Simulation summary

compound & space group & functional & result \\
\hline
orthorhombic MgPbAsP & I2_12_12_1 & PET-OMat-S (machine-learned potential) & cell volume V (16 atoms) 457.6 Å³ \\
hexagonal Ni2SbTe & P-6m2 & r²SCAN+rVV10 & volume of the unit cell (Z = 1) 70.08 Å³ \\
orthorhombic Mg2GaPN4 & Pmn2_1 & r2SCAN meta-GGA & unit cell volume 175.7 Å³; number of atoms in the cell 16 \\
monoclinic Rb2Ag2F9 & Cm & r2SCAN meta-GGA & volume of the unit cell 468.0 Å³; number of formula units Z 2 \\
GaAlTe3 & R32 & DFT-LDA & volume of the conventional unit cell (hexagonal axes) 782.6 Å³; number of formula units Z 6 \\
rhombohedral Sb2GaP3 & R3 & OFR2 & unit cell volume (hexagonal axes, 36 atoms) 896.9 Å³ \\
trigonal AuIn2SnP3 & P3m1 & r²SCAN+rVV10 & volume of the conventional unit cell (7 atoms) 186.5 Å³ \\
rhombohedral RbAu3Si & R3m & optB88-vdW & cell volume (hexagonal axes, 15 atoms) 356.7 Å³ \\
thortveitite-type In2Ge2O7 & C2/m & r2SCAN meta-GGA & volume of the conventional unit cell 286.9 Å³; number of formula units Z 2 \\
hR6-CaSi2 & - & r2SCAN meta-GGA & volume of the conventional unit cell (hexagonal axes) 393.5 Å³; number of formula units Z 6; volume per atom 21.86 Å³ \\
orthorhombic Al2NbB4 & Immm & PET-MAD-S 1.6 (machine-learned potential) & unit cell volume (Z = 2) 130.5 Å³ \\
Ba4Sr4Y4Al3SiO17N2F & Cm & r2SCAN meta-GGA & cell volume V (Z = 4) 2028 Å³ \\
hexagonal Al4PNS3 & P-6m2 & PET-OMAD-S (machine-learned potential) & unit-cell volume (9 atoms) 150.3 Å³; volume per atom 16.70 Å³ \\
trigonal Au4Ge4Bi3Sb & P3m1 & DFT (PBEsol) & conventional cell volume (12 atoms) 271.9 Å³ \\
orthorhombic HgZn2S3 & Fdd2 & r²SCAN+rVV10 & conventional cell volume (96 atoms) 2032 Å³ \\
orthorhombic VZn5 & Cmmm & r2SCAN meta-GGA & unit cell volume 169.2 Å³; number of formula units Z 2; volume per atom 14.10 Å³ \\
hexagonal Tl4SiC4 & P6_3mc & r2SCAN meta-GGA & conventional cell volume 313.3 Å³; number of atoms in the cell 18 \\
cubic IrPTe & P2_13 & r²SCAN+D4 & conventional cell volume (12 atoms) 220.7 Å³; volume per atom 18.39 Å³ \\
orthorhombic MoAg & Cmmm & DFT (PBEsol) & cell volume 62.71 Å³; number of atoms in the cell 4 \\
orthorhombic NbV2Si & Ama2 & r2SCAN meta-GGA & volume of the conventional unit cell (16 atoms) 226.1 Å³ \\
ZnHgGe2P3As & P1 & PET-OMat-S (machine-learned potential) & cell volume V (8 atoms) 180.4 Å³ \\
monoclinic Sr3Nb2S7 & C2/m & PET-OMat-S (machine-learned potential) & conventional cell volume 577.1 Å³; number of atoms in the cell 24 \\
cubic ScN & - & CHGNet 0.3.0 (machine-learned potential) & cell volume (Z = 4) 92.51 Å³; volume per atom 11.56 Å³ \\
tetragonal MnWCl7 & P4_2/mmc & r²SCAN+U & volume of the unit cell (Z = 2) 531.4 Å³; volume per atom 29.52 Å³ \\
tetragonal PmP2O6Br & P4_32_12 & r²SCAN+rVV10 & unit cell volume 704.8 Å³; number of atoms in the cell 40 \\
rhombohedral SrNb2O3(PO4)2 & R32 & r2SCAN meta-GGA & unit-cell volume (hexagonal axes, 48 atoms) 627.8 Å³ \\
In3PS3 & C2221 & HSE06 hybrid DFT & volume of the conventional unit cell (Z = 4) 757.4 Å³ \\
α-KHF2 & I4/mcm & HSE06+D3 & cell volume V 211.0 Å³; number of atoms in the cell 16 \\
rhombohedral KV4Ni3O12 & R-3 & PBE+U & unit-cell volume (hexagonal axes, Z = 3) 617.4 Å³ \\
orthorhombic VMoIr10 & Imm2 & r2SCAN meta-GGA & cell volume 341.8 Å³; number of formula units Z 2; volume per atom 14.24 Å³ \\
Ba2MgWS6 & Fm-3m & r2SCAN meta-GGA & volume of the unit cell (40 atoms) 929.3 Å³ \\
triclinic Zn3CdAl2P2N8 & P1 & HISS & cell volume V 170.2 Å³; number of atoms in the cell 16 \\